ZrCo2Be2 (C2/m)
functional: DFT (r2SCAN)
magnetic moment: 0.00 μB/formula unit